Simulation summary

We ran r²SCAN on Sm3AgSiS7 (P63) (at 300 K) and found that its lattice thermal conductivity (a) is 1.5 W/(m K), its lattice thermal conductivity (b) is 1.5 W/(m K) and its lattice thermal conductivity (c) is 3.6 W/(m K). We ran r²SCAN+rVV10 on PdCoO₂(01-12) grown on cubic ZnS(110), lattice match 3 (remark: this method failed a lab check: work of separation) and found that its work of separation is 0.684 J/m². When orthorhombic PdS₂ is calculated with HSE06 with spin–orbit coupling, the undoped Seebeck coefficient with scattering by density of states (600 K) is 332 μV/K and the undoped Seebeck coefficient with scattering by density of states (900 K) is 291 μV/K. When KLa₂NbO₆ (C2/m, No. 12) is calculated with r²SCAN, the depth of the self-trapped electron's level is 1.87 eV, the electron self-trapping energy is 0.81 eV and the depth of the level of an electron self-trapped on Nb is 1.87 eV.